{"compound": "SrSi₂", "space_group": "R-3m", "method": "r²SCAN", "relative energy vs. the I41/amd polymorph [meV atom⁻¹]": 7.99}